Calculated properties

| Compound | Symmetry | Method | Remark | Result |
|---|---|---|---|---|
| AgInS₂(110) [I4̄2d] covered by MgGeAs₂(110) [I4̄2d], fit 3 | - | r2SCAN+rVV10 with HSE06 band edges | this method missed its lab check | band offset VBM(MgGeAs₂) − VBM(AgInS₂) 0.73 eV; band offset CBM(MgGeAs₂) − CBM(AgInS₂) 0.79 eV |
| Sc-Co-Ir compound Sc₄CoIr₂ | R3̄m | r2SCAN + spin-orbit coupling | - | orbital magnetic moment of cobalt with spins along the a axis 0.057 μ_B; orbital magnetic moment of iridium with spins along the a axis 0.007 μ_B; orbital moment μL of Co with magnetisation parallel to [241] 0.052 μ_B; orbital moment μL of Ir with magnetisation parallel to [241] 0.006 μ_B |